Q: What does vdW-DF-cx give for Si2Te [Cmcm]?
A: The monolayer ionization potential is 4.095 eV, the net magnetic moment per unit area of a freestanding monolayer is 0 μB per nm², the calculated Eg(monolayer) − Eg(bulk) is 0.00 eV and the vacuum level difference across the freestanding monolayer is 0.00 eV.